r²SCAN+SOC run on Mo3WTi2C6 (P-3m1) finished: formation energy per atom = -0.3 eV atom⁻¹
DFT-r2SCAN run on YB (P4/mmm, tetragonal) finished: formation energy per atom = -0.4 eV atom⁻¹